{"formula": "Tm2Cd5Zn2", "sg": "C2/m, monoclinic", "xc": "r²SCAN", "remark": "4f moments left out", "net moment [μB per formula unit]": 0.00}
{"formula": "Fe5SiB2", "sg": "I4/mcm, tetragonal", "xc": "r²SCAN", "magnetic moment [μB/formula unit]": 11.3}
{"formula": "MnFeNi2", "sg": "P4/mmm, tetragonal", "xc": "r²SCAN", "remark": "not the ground state", "net moment per formula unit [μB]": 7.80}
{"formula": "SmOCl", "sg": "P4/nmm", "xc": "r²SCAN", "remark": "4f moments left out", "total magnetic moment per formula unit [μB]": 0.00}
{"formula": "KLa2RuO6", "sg": "P21/c, monoclinic", "xc": "r²SCAN", "total magnetic moment [μB per formula unit]": 0.00}
{"formula": "Ti4VSi3", "sg": "P-31m, trigonal", "xc": "r²SCAN", "remark": "the magnetic order is undecided", "magnetic moment per formula unit [μB]": 0.26}
{"formula": "RbKCu2H4", "sg": "C2", "xc": "r²SCAN", "magnetic moment [μB per formula unit]": 0.00}
{"formula": "Fe2Ir4Pt3", "sg": "C2/m, monoclinic", "xc": "TM", "remark": "not the ground state", "net magnetic moment [μB/formula unit]": 6.18}
{"formula": "VO", "sg": "Pbcm", "xc": "r²SCAN+U", "magnetic moment [μB per formula unit]": 0.00}
{"formula": "Cr3AgSe8", "sg": "C2/m", "xc": "TASK", "remark": "another spin order may be lower", "magnetic moment per formula unit [μB]": 3.73}
{"formula": "Tm2GeTe4", "sg": "Fd-3m, cubic", "xc": "r²SCAN+rVV10", "remark": "4f moments left out", "total magnetic moment per formula unit [μB]": 0.00}
{"formula": "HfZrAsI2", "sg": "P3m1", "xc": "optB86b-vdW", "total magnetic moment [μB/formula unit]": 0.00}